Calculations on AlB8TaTi2 in P6/mmm with PET-OMAD-S (machine-learned potential) yield an elastic constant C44 of 92.42 GPa, a Poisson's ratio (Hill average) of 0.224, a longitudinal speed of sound in a polycrystal of 8.476 km/s, a transverse speed of sound in a polycrystal of 5.054 km/s and an elastic Debye temperature of 814.7 K.

With a dielectric-dependent hybrid with spin–orbit coupling, we obtain for the SrHf0.25Ti0.75O3–BiScO3 heterointerface on BiScO3(001) a hole barrier from the first layer into the second of -0.776 eV, a calculated first layer's gap of 3.689 eV and a calculated second layer's gap of 3.488 eV.

Calculations on Cu2S2SnTe2Zn in Fmm2 (at 4 GPa) with r2SCAN meta-GGA yield a lowest optical phonon at the zone centre (negative if imaginary) of 48.16 cm⁻¹.

With r2SCAN meta-GGA, we obtain for Cs2NpO6Sr in Fm-3m a field gradient Vzz (Cs) of 0.00 ×10²¹ V/m², a field gradient Vzz (Sr) of 0.00 ×10²¹ V/m², a field gradient Vzz (Np) of 0.00 ×10²¹ V/m², a field gradient Vzz (O) of 4.29 ×10²¹ V/m², a field gradient's asymmetry (O) of 0.00 and a quadrupole coupling size (O) of 2.65 MHz.

Calculations on the 119Sn Mössbauer spectrum of La3Au4Sn2 in C2/m with r2SCAN meta-GGA yield an isomer shift against CaSnO3 or SnO2 (Sn) of 1.82 mm/s, a quadrupole splitting (Sn) of -0.58 mm/s, a field gradient Vzz (Sn) of 6.81 ×10²¹ V/m² and a field gradient's asymmetry (Sn) of 0.45.

Calculations on Au4LaZn6 in P-6m2 with r2SCAN meta-GGA yield an interband ε2 (3 eV) of 8.1 and an interband ε2 (5 eV) of 6.1.

With r2SCAN meta-GGA, we obtain for La3P8Ru8Y in P4/mmm a nearest neighbours (Ru–P) of 2.32 Å, a nearest neighbours (Y–P) of 3.10 Å and a nearest neighbours (La–P) of 3.25 Å.

With HSE06 hybrid DFT, we obtain for La3O6Y in Cm an energy of mixing from La2O3 and Y2O3 in the P-3m1 structure of 20.06 meV/atom.

With r2SCAN meta-GGA, we obtain for Ge3S4Sc8Se in R-3m an elastic constant (C11) of 163 GPa, an elastic constant (C12) of 46.9 GPa, an elastic constant (C13) of 56.5 GPa, an elastic constant (C33) of 155 GPa, an elastic constant (C44) of 73.9 GPa and an elastic constant (C14) of -14.1 GPa.

Calculations on K2Mg5Sn3 in I4/mmm with r2SCAN meta-GGA yield an interband ε2 (3 eV) of 28 and an interband ε2 (5 eV) of 1.9.

With r2SCAN meta-GGA, we obtain for As5La3O12 in I-43m a volume of 16 Å³/atom.

With r2SCAN+rVV10, we obtain for amorphous Si66Mg26La8 oxide (remark: a learned potential made the glass) an electronic dielectric constant of 2.53 and a static dielectric constant of 6.64.